Simulation summary

Cs$_{2}$MgSnS$_{4}$ (No. 121) by PBEsol -> elastic constant C13 7.20 GPa, elastic constant C33 92.95 GPa, elastic constant C44 9.52 GPa, Poisson's ratio (Hill average) 0.276, longitudinal speed of sound in a polycrystal 3.247 km/s, transverse speed of sound in a polycrystal 1.805 km/s
FeAlSn (I4mm), on the lattice of FeAlGe by r2SCAN -> elastic constant C13 222.4 GPa, elastic constant C33 449.6 GPa, elastic constant C44 159.8 GPa, largest spin moment on one atom 1.212 μB, Poisson's ratio (Hill average) 0.318, longitudinal speed of sound in a polycrystal 6.950 km/s
WC-type VC by HISS -> elastic constant C13 116.4 GPa, elastic constant C33 847.4 GPa, elastic constant C44 134.4 GPa, largest spin moment on one atom 0.897 μB, Poisson's ratio (Hill average) 0.242, longitudinal speed of sound in a polycrystal 9.880 km/s [experimental value: VC (cubic, Fm-3m): Poisson's ratio = 0.22]
Sc$_{2}$In$_{2}$Y$_{3}$N$_{7}$ (No. 160) by PBEsol -> elastic constant C13 96.18 GPa, elastic constant C33 340.9 GPa, elastic constant C44 91.83 GPa, Poisson's ratio (Hill average) 0.255, longitudinal speed of sound in a polycrystal 7.179 km/s, transverse speed of sound in a polycrystal 4.116 km/s